compound; symmetry; theory; bulk elastic modulus [GPa]
Mg-Cu-Au compound MgCuAu₂; P4/mmm; r2SCAN; 122